DFT results

| Crystal | Space group | System | Theory | Remark | Result |
|---|---|---|---|---|---|
| amorphous In2O3-HfO2-SnO2 (molar ratio 44.9:43.5:11.6) | - | - | r²SCAN+rVV10 | a learned potential made the glass | mass density (ρ) 7.60 g/cm^3 |
| AgPt2S4 | P2/m, #10 | negative charge carriers (e⁻) | HSE06 + spin-orbit coupling | - | thermopower at 300 K for a doping level of 1e+18 cm⁻³ -449 μV/K; thermopower at 300 K for a doping level of 1e+19 cm⁻³ -258 μV/K; thermopower at 300 K for a doping level of 1e+20 cm⁻³ -104 μV/K; thermopower at 300 K for a doping level of 1e+21 cm⁻³ -37 μV/K |
| Al2Pt2Sr | I4/mmm, #139 | - | r2SCAN | - | CIE 1976 lightness 88; a* -3; CIELAB b* 12; C* (CIELAB color) 13 |
| As4Ga2Sr3 | C2/c, #15 | - | r²SCAN+rVV10 | - | electron density-of-states effective mass 0.63 m_0; effective density of states in the conduction band at 300 K 1.2e+19 cm⁻³; energy of the next conduction band above the lowest one 0.22 eV; effective mass of a hole (m*h) 0.34 m_0; valence-band density-of-states effective mass 0.40 m_0; effective valence band density of states (300 K) 6.3e+18 cm⁻³ |